DFT results

| compound | symmetry | functional | result |
|---|---|---|---|
| Tl₈TeS₇O₂₄F₈ | Cm, no. 8 | HSE06 | unit cell volume 1719 Å³; number of atoms in the cell 96 |
| CsLiS | P4/nmm | PET-OMAD-S (machine-learned potential) | unit cell volume 149.8 Å³; number of formula units Z 2 |
| ZrCuTlSe₃ | Cmcm, no. 63 | r2SCAN+rVV10 | unit cell volume 562.6 Å³; number of atoms in the cell 24 |
| GaAl2As3 | Imm2 | PET-OMat-S+D3(BJ) (machine-learned potential) | unit cell volume (12 atoms) 274.0 Å³ |
| ordered Mg₀.₅Cd₀.₅O | Cm, no. 8 | MACE-MPA-0 (machine-learned potential) | unit cell volume (16 atoms) 230.9 Å³ |
| Cr₂MnAg₂S₆ | C2/m, no. 12 | PET-OMat-S (machine-learned potential) | unit cell volume 455.5 Å³; number of atoms in the cell 22; volume per atom 20.71 Å³ |
| ordered AlAs₀.₅P₀.₂₅Sb₀.₂₅ | I-4, no. 82 | PET-OMAD-S+D3(BJ) (machine-learned potential) | unit cell volume 367.3 Å³; number of atoms in the cell 16 |
| ordered Hf₀.₂Ti₀.₈Se₂ | P-3m1, no. 164 | r2SCAN+D3(BJ) | unit cell volume (15 atoms) 336.9 Å³; volume per atom 22.46 Å³ |